Calculated properties

Within r2SCAN meta-GGA, Li2YbGeOS3 (Cm) is found to have an energy above hull of 104 meV/atom, a cohesive energy of 4.19 eV/atom, a density of 4.39 g/cm³ and a formation energy with spin-orbit coupling of -1.579 eV/atom. Within r2SCAN+rVV10, Rb2TlCaCl5 (P4/mmm) is found to have an energy above hull of 73 meV/atom, a cohesive energy of 3.60 eV/atom, a density of 3.22 g/cm³ and a formation energy with spin-orbit coupling of -2.156 eV/atom. Within r2SCAN+rVV10, ordered Cs0.5Li0.5CuCl2 (I222) is found to have an energy above hull of 56 meV/atom, a cohesive energy of 3.39 eV/atom and a density of 3.19 g/cm³. Within r2SCAN+rVV10, ordered Cs1.5Rb0.5AuH3 (P-3m1) is found to have an energy above hull of 49 meV/atom, a cohesive energy of 2.32 eV/atom, a density of 5.04 g/cm³ and a formation energy with spin-orbit coupling of -0.264 eV/atom. C24H36F3NO2 (P1) was studied in r2SCAN+rVV10, where its energy above hull equals 149 meV/atom, its cohesive energy equals 4.55 eV/atom and its density equals 1.32 g/cm³. Within r2SCAN+rVV10, LiAgBr2 (P3m1) is found to have an energy above hull of 50 meV/atom, a cohesive energy of 2.97 eV/atom and a density of 4.22 g/cm³. Within r2SCAN+rVV10, C3H12CuN2O9S (P-1) is found to have an energy above hull of 94 meV/atom, a cohesive energy of 4.22 eV/atom and a density of 2.08 g/cm³. C15H14BrN3O4 (P21) was studied in r2SCAN+rVV10, where its energy above hull equals 327 meV/atom, its cohesive energy equals 4.91 eV/atom and its density equals 1.76 g/cm³.